formula; symmetry; functional; remark; net moment [μB/formula unit]
TiMnSi; Pnma; r²SCAN; -; 0.00
orthorhombic yttrium molybdenum nitride YMoN3; Pnma; r²SCAN; -; 0.00
orthorhombic barium nickel niobium oxide BaNi2Nb2O9; Cmc21; PBE+U; another spin order may be lower; 2.00
rhombohedral intermetallic RhCo; R-3m; r²SCAN; another spin order may be lower; 2.76
Mg5SeS4; I4/mmm; r²SCAN; -; 0.00
tetragonal thallium niobium oxide TlNbO3; P4mm; r²SCAN+rVV10; -; 0.00
cubic intermetallic VMn; Pm-3m; r²SCAN+rVV10; -; 0.19
trigonal PbNiIO6; P312; r²SCAN; -; 1.00
rhombohedral BaTeF6; R-3m; r²SCAN+rVV10; -; 0.00
Heusler-type Mn3Si; -; r²SCAN; -; 1.0
rhombohedral barium calcium gadolinium germanide Ba2Ca2GdGe9; R3m; PBE+U; another spin order may be lower; 7.31
monoclinic Ca4GdO(BO3)3; Cm; r²SCAN0; in its own antiferromagnetic order; 0.00
monoclinic BeGa2SiN4; Pc; r²SCAN; -; 0.00
rhombohedral iron gallium nitride Fe3GaN; R-3m; r²SCAN; -; 0.00
monoclinic rubidium potassium nickel bromide RbKNiBr4; P21/m; r²SCAN+U+rVV10; -; 0.00
cubic strontium copper iron oxide Sr4CuFe3O12; Im-3m; r²SCAN+U; -; 9.98
trigonal vanadium molybdenum oxide V2MoO6; P-31m; DFT-LDA; another spin order may be lower; 3.31
tetragonal NaZrNTe; P4/nmm; HSEsol; -; 0.00
Ba2Sr3Sb3; P63/mcm; r²SCAN+rVV10; the magnetic order is undecided; 0.90
Tl2AuNiSn2; Pna21; GGA-PBE; -; 0.00
rhombohedral strontium calcium nitride SrCaN; R3m; rev-vdW-DF2; -; 0.00
monoclinic GdCu8Cd3Ge4AsTe4Se11; Pm; r²SCAN+rVV10; the magnetic order is undecided; 7.00
BaSnS3; Pnma; HSE; -; 0.00
hexagonal intermetallic HfTaFe4; P63mc; LAK; -; 7.94
hexagonal rubidium osmium niobium oxide Rb2OsNbO6; P-6m2; r²SCAN; -; 0.00
tetragonal Tl2MnSiSe4; I-42m; r²SCAN+rVV10; not the ground state; 5.00
tetragonal Ba9Pb16Zr8O25Se2S14; I4/mmm; r²SCAN; -; 0.00
tetragonal intermetallic FePt2Zn; P4/mmm; HSE; -; 3.83
orthorhombic calcium vanadium silicide CaVSi2; Pnma; GGA-PBE; -; 0.00
orthorhombic titanium vanadium oxide Ti5VO10; Amm2; GGA-PBEsol; another spin order may be lower; 4.68
monoclinic potassium chromium fluoride KCrF3; C2/m; r²SCAN+U; -; 0.00
Li3Cd2In3; R3m; r²SCAN; -; 0.00